DFT results

triclinic Cs$_{3}$KPu$_{2}$Br$_{9}$ (cesium potassium plutonium bromide) in P-1, No. 2 / r²SCAN+U / modulus of the Pu atomic spin moment with SO coupling 5.02 μ_B
tetragonal Ni-Ru-Rh-Pt compound NiRuRhPt in I-4m2, No. 119 / r2SCAN / modulus of the Ni atomic spin moment with SO coupling 0.41 μ_B
Ti4Ta3Nb4 in C2/m / r2SCAN / modulus of the Ti atomic spin moment with SO coupling 0.41 μ_B / modulus of the Ta atomic spin moment with SO coupling 0.14 μ_B
triclinic CuFeI$_{2}$Cl$_{2}$ in P1, No. 1 / r²SCAN+U+rVV10 / modulus of the Fe atomic spin moment with SO coupling 3.72 μ_B
monoclinic ScHf$_{2}$TiN$_{4}$ (scandium hafnium titanium nitride) in P2/m, No. 10 / r2SCAN / modulus of the Ti atomic spin moment with SO coupling 0.33 μ_B
Fe2Pt in Fd-3m / r2SCAN / modulus of the Fe atomic spin moment with SO coupling 2.91 μ_B / modulus of the Pt atomic spin moment with SO coupling 0.36 μ_B / total spin mag. moment incl. SO coupling 6.00 μB per formula unit
tetragonal Ra$_{2}$Cu$_{3}$O$_{4}$Cl$_{2}$ in I4/mmm, No. 139 / r²SCAN+U / modulus of the Cu atomic spin moment with SO coupling 0.62 μ_B / total spin mag. moment incl. SO coupling 1.00 μB per formula unit
monoclinic Tl$_{3}$CaCu$_{2}$F$_{9}$ (thallium calcium copper fluoride) in C2, No. 5 / r²SCAN+U / modulus of the Cu atomic spin moment with SO coupling 0.80 μ_B
Ra2Cu2AmNbO8 in P4/mmm / r2SCAN / modulus of the Cu atomic spin moment with SO coupling 0.38 μ_B / modulus of the Am atomic spin moment with SO coupling 5.14 μ_B
Nb2WCr in P4/mmm / r2SCAN / modulus of the Nb atomic spin moment with SO coupling 0.25 μ_B / modulus of the Cr atomic spin moment with SO coupling 1.22 μ_B
tetragonal Pu-Pd-Al compound PuPd$_{5}$Al$_{2}$ in I4/mmm, No. 139 / r2SCAN / modulus of the Pu atomic spin moment with SO coupling 4.51 μ_B
CsKPaCl6 in P-31c / r²SCAN+rVV10 / modulus of the Pa atomic spin moment with SO coupling 0.85 μ_B / total spin mag. moment incl. SO coupling 0.93 μB per formula unit
orthorhombic LaCrTe$_{3}$ (lanthanum chromium telluride) in Pnma, No. 62 / r²SCAN+rVV10 / modulus of the Cr atomic spin moment with SO coupling 3.21 μ_B
NiPuCl6 in C2/m / r²SCAN+U+rVV10 / modulus of the Ni atomic spin moment with SO coupling 1.67 μ_B / modulus of the Pu atomic spin moment with SO coupling 3.67 μ_B
cubic Pu$_{3}$Sb (plutonium antimonide) in Pm-3m, No. 221 / r²SCAN+rVV10 / modulus of the Pu atomic spin moment with SO coupling 5.40 μ_B / modulus of the Sb atomic spin moment with SO coupling 0.17 μ_B / total spin mag. moment incl. SO coupling 17.85 μB per formula unit
orthorhombic URuB$_{4}$ (uranium ruthenium boride) in Cmmm, No. 65 / r2SCAN / modulus of the U atomic spin moment with SO coupling 1.28 μ_B
cubic Fr$_{2}$LiCeCl$_{6}$ (francium lithium cerium chloride) in Fm-3m, No. 225 / r²SCAN+U / modulus of the Ce atomic spin moment with SO coupling 0.98 μ_B / total spin mag. moment incl. SO coupling 0.99 μB per formula unit
trigonal Tl$_{3}$Mn$_{2}$SnBr$_{9}$ (thallium manganese tin bromide) in P-3m1, No. 164 / r²SCAN+U+rVV10 / modulus of the Mn atomic spin moment with SO coupling 4.46 μ_B
BiCrPaO6 in P-31c / r2SCAN / modulus of the Cr atomic spin moment with SO coupling 1.65 μ_B
triclinic FeSnF$_{4}$ (iron tin fluoride) in P-1, No. 2 / r²SCAN+U / modulus of the Fe atomic spin moment with SO coupling 3.43 μ_B
Ba4U3O10 in C2 / r²SCAN+U / modulus of the U atomic spin moment with SO coupling 1.54 μ_B / total spin mag. moment incl. SO coupling 5.70 μB per formula unit
CsCuAuBr6 in P1 / r²SCAN+rVV10 / modulus of the Cu atomic spin moment with SO coupling 0.48 μ_B / total spin mag. moment incl. SO coupling 0.99 μB per formula unit
tetragonal Sc-Mg-Hf compound ScMgHf$_{2}$ in P4mm, No. 99 / r2SCAN / modulus of the Sc atomic spin moment with SO coupling 0.35 μ_B
TiPt3Al2 in Pmmm / r2SCAN / modulus of the Ti atomic spin moment with SO coupling 0.33 μ_B
tetragonal CsRb$_{2}$OsO$_{4}$ (cesium rubidium osmium oxide) in I-4m2, No. 119 / r2SCAN / modulus of the Os atomic spin moment with SO coupling 0.32 μ_B
rhombohedral UPu$_{6}$O$_{12}$ (uranium plutonium oxide) in R-3, No. 148 / r2SCAN / modulus of the U atomic spin moment with SO coupling 0.98 μ_B / modulus of the Pu atomic spin moment with SO coupling 4.03 μ_B / total spin mag. moment incl. SO coupling 29.04 μB per formula unit
hexagonal HfMn$_{6}$Si$_{6}$ (hafnium manganese silicide) in P6/mmm, No. 191 / r2SCAN / modulus of the Mn atomic spin moment with SO coupling 2.19 μ_B
monoclinic CoPtGe (cobalt platinum germanide) in P2$_{1}$/m, No. 11 / r2SCAN / modulus of the Co atomic spin moment with SO coupling 1.51 μ_B / total spin mag. moment incl. SO coupling 1.38 μB per formula unit
rhombohedral CeCm$_{4}$N$_{5}$ in R-3m, No. 166 / r2SCAN / modulus of the Ce atomic spin moment with SO coupling 0.40 μ_B / magnitude of the Cm spin magnetic moment with spin-orbit coupling 6.31 μ_B / total spin mag. moment incl. SO coupling 26.67 μB per formula unit
rhombohedral Ga$_{2}$PaBr$_{6}$ (gallium protactinium bromide) in R-3, No. 148 / r²SCAN+rVV10 / modulus of the Pa atomic spin moment with SO coupling 0.88 μ_B / total spin mag. moment incl. SO coupling 0.94 μB per formula unit
rhombohedral Rb$_{4}$BaPu$_{3}$O$_{12}$ (rubidium barium plutonium oxide) in R-3, No. 148 / r²SCAN+U / modulus of the Pu atomic spin moment with SO coupling 1.72 μ_B / total spin mag. moment incl. SO coupling 5.61 μB per formula unit
tetragonal Mn-Ru-Ir compound MnRuIr$_{2}$ in I4/mmm, No. 139 / r2SCAN / modulus of the Mn atomic spin moment with SO coupling 3.48 μ_B / modulus of the Ru atomic spin moment with SO coupling 0.50 μ_B